DFT-r2SCAN run on Zn2SrBa2 (No. 65) finished: absolute value of the nuclear quadrupole coupling constant of strontium = 10.5 MHz, highest ν_NQR(Sr) = 1.75 MHz, electric field gradient V_zz at Zn = 5.55 ×10²¹ V/m², Zn quadrupolar asymmetry parameter η_Q = 0.39, absolute value of the nuclear quadrupole coupling constant of zinc = 16.4 MHz, highest ν_NQR(Zn) = 4.78 MHz
DFT-r2SCAN run on Zn5Mg7Y (No. 44) finished: D(E_F) = 0.28 per eV per atom